Sc2Si2S7 (C2/m)
functional: AM05
volume of the conventional unit cell (Z = 2): 482.4 Å³

PdPt3 (I4/mmm)
functional: r2SCAN+SOC
volume of the conventional unit cell: 121.3 Å³
number of atoms in the cell: 8

C11b NbSi2 (I4/mmm)
functional: PET-OMat-S (machine-learned potential)
volume of the conventional unit cell (6 atoms): 89.27 Å³
volume per atom: 14.88 Å³

body-centered tetragonal In
functional: MACE-MPA-0 (machine-learned potential)
remark: doubtful
volume of the conventional unit cell (2 atoms): 54.42 Å³